compound; space group; method; result
WMo₂Te₄Se₂; P3m1, no. 156; r2SCAN+rVV10 and r2SCAN; "hole Frohlich coupling 0.093; hole polaron binding 2.9 meV; mean longitudinal polar phonon 31 meV"
Al₂HfO₅; Cmcm, no. 63; r2SCAN meta-GGA; "hole Frohlich coupling 5.76; mean longitudinal polar phonon 50 meV"
NaY(CO3)F2; Pnma; r2SCAN meta-GGA; "hole Frohlich coupling 16.1; mean longitudinal polar phonon 55 meV"
AlSiO₃; P3̄1m, no. 162; r2SCAN meta-GGA; "hole Frohlich coupling 2.38; hole polaron binding 252 meV; hole polaron mass 1.8 m_e; mean longitudinal polar phonon 102 meV"
Li3(TeO3)(OH); P21/m; r2SCAN+rVV10 and r2SCAN; "hole Frohlich coupling 4.34; hole polaron binding 338 meV; mean longitudinal polar phonon 73 meV"
Ti(AsO₄)F; C2/c, no. 15; r2SCAN meta-GGA; "hole Frohlich coupling 5.05; hole polaron binding 427 meV; hole polaron mass 15 m_e; mean longitudinal polar phonon 79 meV"
Nb₃SBr₇; P3m1, no. 156; r2SCAN+rVV10 and r2SCAN; "hole Frohlich coupling 1.66; hole polaron binding 39 meV; hole polaron mass 5.5 m_e; mean longitudinal polar phonon 23 meV"
K2Zr(IO3)6; R-3; r2SCAN meta-GGA; "hole Frohlich coupling 7.32; mean longitudinal polar phonon 43 meV"
alpha-lanthanum metaborate; -; r2SCAN meta-GGA; "hole Frohlich coupling 5.60; mean longitudinal polar phonon 70 meV"
SrTiTeO6; P-31c; r2SCAN meta-GGA; "hole Frohlich coupling 5.72; mean longitudinal polar phonon 65 meV"
FeGe₄P₄; P1, no. 1; r2SCAN meta-GGA; "hole Frohlich coupling 0.336; hole polaron binding 13 meV; hole polaron mass 2.4 m_e; mean longitudinal polar phonon 38 meV"
Na2Ga2GeS6; Fdd2; r2SCAN meta-GGA; "hole Frohlich coupling 2.77; hole polaron binding 82 meV; hole polaron mass 1.9 m_e; mean longitudinal polar phonon 29 meV"
rubidium dichromate; C2/c, no. 15; r2SCAN meta-GGA; "hole Frohlich coupling 22.2; mean longitudinal polar phonon 24 meV"
Ca3P2; C2/m; r2SCAN+rVV10 and r2SCAN; "hole Frohlich coupling 2.79; hole polaron binding 94 meV; mean longitudinal polar phonon 30 meV"
Ba₄In₂Te₂Se₅; P4/mbm, no. 127; r2SCAN+rVV10 and r2SCAN; "hole Frohlich coupling 2.44; hole polaron binding 48 meV; mean longitudinal polar phonon 19 meV"
KSbP₂Se₆; P2₁, no. 4; r2SCAN+rVV10 and r2SCAN; "hole Frohlich coupling 2.68; hole polaron binding 50 meV; mean longitudinal polar phonon 18 meV"